Computed values

InNi4Ga3 [R-3m, #166], uniaxial strain ∥ [11-20]: +4.5% | PET-OMat-S (machine-learned potential) | average volume per atom 13 Å³/atom